Computed values

SnNb2Ta (space group P4/mmm) was studied in DFT (r2SCAN), where its average interband ε₂ between 800 and 2500 nm equals 40.
RbSm2CuS4 (space group Cmcm) (at 600 K) was studied in DFT (r2SCAN), where its 50% thermal conductivity accumulation frequency at 100 nm grain size equals 49 1/cm and its 90% thermal conductivity accumulation frequency at 100 nm grain size equals 100 1/cm.
Within hybrid DFT (HSE06), AgYCaTe2Se (space group Cmcm) is found to have a calculated lowest direct bandgap of 1.79 eV, a calculated band gap with SOC of 1.31 eV and a calculated direct band gap with SOC of 1.62 eV.
Within DFT (r2SCAN), the (001) surface of TiTa5C4 (space group C2/m) (ending in half a plane of Ta over Ta and C) is found to have an isotropic part of the surface stress tensor (positive for tension) of 1.6 N/m.
HfZr2Se6 (space group R-3) was studied in HSE06+D3(BJ), where its volume per atom equals 23.7 A^3/atom.
Cr2Sr3O6 (space group I4/mmm) was studied in r2SCAN+U, where its largest on-site spin moment (sphere-integrated) equals 2.30 Bohr magnetons.
Within DFT (r2SCAN), a (112)-oriented Cu2Sc surface (space group I4/mmm) is found to have an E_surf of 1.54 J m-2.
orthorhombic Fe3B (space group Pnma) was studied in DFT (PBEsol), where its a-axis resistivity at 300 K equals 100 micro-ohm cm, its b-axis resistivity at 300 K equals 110 micro-ohm cm and its c-axis resistivity at 300 K equals 88 micro-ohm cm.